First-principles data

r2SCAN+rVV10 predicts that NiB(010) [Cmcm]/BaZrO₃(100) [Pm3̄m] has a shortest interatomic distance across the interface of 2.04 Å and an interface dipole Δ of 2.08 eV.

r2SCAN+rVV10 gives Ti₂GaC(0001) [P6₃/mmc]/Nb₂O₅(100) [C2/c] a shortest interatomic distance across the interface of 1.94 Å and an interface dipole Δ of -0.242 eV.

r2SCAN+rVV10 predicts that La(100) [Fm3̄m]/CaSe(100) [Fm3̄m] has a shortest interatomic distance across the interface of 3.08 Å and an interface dipole Δ of 0.34 eV.

r2SCAN+rVV10 predicts that HfW₂(100) [Fd3̄m]/Cu₂ZnSnS₄(100) [I4̄] has a shortest interatomic distance across the interface of 2.35 Å and an interface dipole Δ of -0.83 eV.

r2SCAN+rVV10 predicts that SrHg(110) [Pm3̄m]/Sb₂S₃(100) [Pnma] has a shortest interatomic distance across the interface of 2.77 Å and an interface dipole Δ of -1.58 eV.

r2SCAN+rVV10 predicts that Cr(100) [Im3̄m]/Ag₂BaGeS₄(001) [I4̄2m] has a shortest interatomic distance across the interface of 2.33 Å and an interface dipole Δ of -1.42 eV.

r2SCAN+rVV10 gives Co₂MnGa(111) [Fm3̄m]/BaTiSi₃O₉(0001) [P6̄c2] a shortest interatomic distance across the interface of 1.92 Å and an interface dipole Δ of -0.40 eV.

r2SCAN+rVV10 gives TaB(010) [Cmcm]/CdSe(110) [F4̄3m] a shortest interatomic distance across the interface of 2.60 Å and an interface dipole Δ of 0.04 eV.

r2SCAN+rVV10 predicts that YSi₂(101̄0) [P6/mmm]/RuS₂(100) [Pa3̄] has a shortest interatomic distance across the interface of 2.17 Å and an interface dipole Δ of 0.19 eV.

r2SCAN+rVV10 gives MnSb(101̄1) [P6₃/mmc]/AlSb(110) [F4̄3m] a shortest interatomic distance across the interface of 2.56 Å and an interface dipole Δ of -1.10 eV.

r2SCAN+rVV10 gives Fm-3m TiC(100) on P-4m2 CdZnTe2(112) [zincblende (110)] a shortest interatomic distance across the interface of 2.12 Å and an interface dipole Δ of -0.601 eV.

r2SCAN+rVV10 predicts that Ni₃Sn₄(001) [C2/m]/Cu₂CdGeSe₄(001) [I4̄2m] has a shortest interatomic distance across the interface of 2.43 Å and an interface dipole Δ of -0.06 eV.

r2SCAN+rVV10 predicts that La(0001) [P6₃/mmc]/Sr₄P₂O(001) [I4/mmm] has a shortest interatomic distance across the interface of 2.93 Å and an interface dipole Δ of 1.34 eV.

r2SCAN+rVV10 gives Fm-3m Rh2P(110) on Amm2 BaTiO3(010) a shortest interatomic distance across the interface of 2.04 Å and an interface dipole Δ of 0.87 eV.

r2SCAN+rVV10 predicts that YB₆(111) [Pm3̄m]/Al₄C₃(0001) [R3̄m] has a shortest interatomic distance across the interface of 1.70 Å and an interface dipole Δ of 1.06 eV.

r2SCAN+rVV10 gives Nb₅Si₃(100) [I4/mcm]/Cs₂HgO₂(001) [I4/mmm] a shortest interatomic distance across the interface of 1.81 Å and an interface dipole Δ of 3.31 eV.

r2SCAN+rVV10 predicts that TaS₃(102̄) [P2₁/m]/Al₅C₃N(0001) [P6₃/mmc] has a shortest interatomic distance across the interface of 2.49 Å and an interface dipole Δ of 0.56 eV.

r2SCAN+rVV10 gives NbP(001) [I4₁md]/GaP(100) [F4̄3m] a shortest interatomic distance across the interface of 2.37 Å.

r2SCAN+rVV10 gives TaSb₂(001) [C2/m]/BaAl₂O₄(0001) [P6₃22] a shortest interatomic distance across the interface of 2.19 Å and an interface dipole Δ of 0.947 eV.

r2SCAN+rVV10 predicts that AuZn(110) [Pm3̄m]/BiPO₄(101̄0) [P3₁21] has a shortest interatomic distance across the interface of 1.89 Å.

r2SCAN+rVV10 predicts that Pt(100) [Fm3̄m]/RuAs₂(101) [Pnnm] has a shortest interatomic distance across the interface of 2.43 Å and an interface dipole Δ of 1.01 eV.

r2SCAN+rVV10 gives Ca(111) [Fm3̄m]/BAs(111)B [F4̄3m] a shortest interatomic distance across the interface of 2.99 Å.

r2SCAN+rVV10 gives Pnma SrNbO3(100) on R-3m CdCN2(11-20) a shortest interatomic distance across the interface of 2.10 Å and an interface dipole Δ of -1.28 eV.

r2SCAN+rVV10 predicts that WO₃(001) [P4/nmm]/SrTiN₂(001) [P4/nmm] has a shortest interatomic distance across the interface of 2.46 Å.